Formula	Space group	Case	lab value	Theory	Remark	Electron effective mass [m0]
N2Sr2Zn	I4/mmm, No. 139	(001) in-plane biaxial strain of +0.75%	-	DFT (PBEsol)	-	0.32
CsCd4Sb2I3	P-4m2	-	-	r²SCAN+rVV10	-	0.18
HP3-S2Si	-	-	-	r²SCAN+rVV10	-	0.49
otavite (CdCO3)	R-3c	-	-	DFT (PBE)	-	0.57
sinoite (N2OSi2)	-	-	-	r2SCAN meta-GGA	-	0.47
AsInO4	I4_1/a, No. 88	-	-	r²SCAN+rVV10	-	0.24
BInPSb	R3m, No. 160	(0001) in-plane biaxial strain of +1.5%	-	r²SCAN+rVV10	-	0.19
Cd2MgTe3	I-4m2, No. 119	-	-	DFT-LDA	-	0.10
Ga2InN3	P3m1, No. 156	-	-	TPSS	doubtful: the gap is so narrow that the bands may be inverted	0.05
rhombohedral KNbO3	-	(0001) in-plane biaxial strain of -0.75%	-	DFT (PBE)	-	0.70
ClRb	Fm-3m, No. 225	same cell size and shape as KCl	unstrained ClRb (Fm-3m): electron mass 1 m_e (polaron mass, low magnetic field, approximate, cyclotron resonance)	DFT (PBEsol)	-	0.39
BeLiSb	P4/nmm, No. 129	-	-	DFT-LDA	doubtful	0.66
MgO4Zn3	Cm, No. 8	(001) in-plane biaxial strain of +3%	-	PW91	-	0.20
CNNaO	R3m, No. 160	(0001)-plane biaxial strain: +1.5%, cell clamped out of plane	-	DFT-LDA	-	0.65
Br3LiMn	R-3, No. 148	-	-	r²SCAN+U	-	3.82
Al2InO6Sc	Cm, No. 8	-	-	DFT (PBE)	-	0.39